{"compound": "Tl2AgVCl6", "space_group": "C2/m", "method": "r2SCAN+U+rVV10", "V/N [Å³/atom]": 26.4}
{"compound": "HgFeVO4", "space_group": "F-43m", "method": "r2SCAN+U", "computed VBM–CBM gap [eV]": 1.76}
{"compound": "InAlPAs", "space_group": "Pmm2", "system": "+3% uniaxial strain along [001], other dimensions held", "method": "DFT (PBEsol)", "mean NN distance [Å]": 2.476, "d_min(In–first shell) [Å]": 2.570, "maximum first-shell In–neighbour separation r_max [Å]": 2.627}
{"compound": "CeMo2Si2C", "space_group": "P4/mmm", "method": "r2SCAN meta-GGA", "plasma energy [eV]": 2.66, "v_F,rms [×10⁵ m/s]": 3.07, "ρ_0 × λ [×10⁻¹⁶ Ω m²]": 23.3, "ω_p,min [eV]": 2.63, "largest principal plasma frequency [eV]": 2.67, "ρλ along the most favorable axis [×10⁻¹⁶ Ω m²]": 22.7}